DFT results

At the r2SCAN+rVV10 level, Ga$_2$S$_2$Se [R3m] shows a net spin moment of 0.00 Bohr magnetons per atom. At the r²SCAN level, Al$_2$BaFe$_2$O$_7$ [C2/c] shows a net spin moment of 0.00 Bohr magnetons per atom. At the r2SCAN+rVV10 level, CsMoI4 [R3m] shows a net spin moment of 0.50 Bohr magnetons per atom. At the r²SCAN level, B$_3$BeRu$_2$Y$_2$ [P2$_1$] shows a net spin moment of 0.00 Bohr magnetons per atom. At the r²SCAN level, BaSrAuBi [F-43m] shows a net spin moment of 0.00 Bohr magnetons per atom. At the r2SCAN+rVV10 level, ZnZr2N3 [R3m] shows a net spin moment of 0.00 Bohr magnetons per atom. At the HSE level, Ca$_2$CdSb$_2$ [Cmc2$_1$] shows a net spin moment of 0.00 Bohr magnetons per atom. According to HSEsol, BrLi$_5$Te$_2$ [R3m] has a net spin moment of 0.00 Bohr magnetons per atom. According to r²SCAN, GaGeHSr [P3m1] has a net spin moment of 0.00 Bohr magnetons per atom. At the r2SCAN+rVV10 level, Rb2SiH6 [Fm-3m] shows a net spin moment of 0.00 Bohr magnetons per atom. At the rev-vdW-DF2 level, BiBr$_2$Ca [P$\bar{3}$m1] shows a net spin moment of 0.00 Bohr magnetons per atom. At the GGA-PBE level, B$_4$MoV$_2$ [Immm] shows a net spin moment of 0.00 Bohr magnetons per atom. According to GGA-PBE, NbO$_6$TmYb$_2$ [P2$_1$/c] (remark: 4f moments left out) has a net spin moment of 0.00 Bohr magnetons per atom. At the GGA-PBEsol level, Na3MgPd2Hg4 [P4/mbm] shows a net spin moment of 0.00 Bohr magnetons per atom. According to HSE, Rb2Ga2As2O7 [P-3m1] has a net spin moment of 0.00 Bohr magnetons per atom. According to r²SCAN, TbN [Fm-3m] (remark: 4f moments left out) has a net spin moment of 0.00 Bohr magnetons per atom. Experimentally, TbN (Fm-3m) has a saturation moment per atom of 3.15 μB (0 K).